Computed values

Within DFT (PBEsol), rhombohedral Ba2SrRuS6 [R-3] is found to have a conventional cell volume (hexagonal axes, Z = 3) of 748.2 Å³. orthorhombic Mg3GaSn4 [Pmmm] was studied in PET-MAD-S 1.6 (machine-learned potential), where its unit-cell volume equals 184.4 Å³ and its number of formula units Z equals 1. Ni4GeSi3 [R3] was studied in r2SCAN meta-GGA, where its volume of the unit cell (hexagonal axes, 24 atoms) equals 276.9 Å³ and its volume per atom equals 11.54 Å³. Within CHGNet 0.3.0+D3(BJ) (machine-learned potential), hexagonal ZnTe [P6_3mc] is found to have a conventional cell volume (12 atoms) of 339.4 Å³.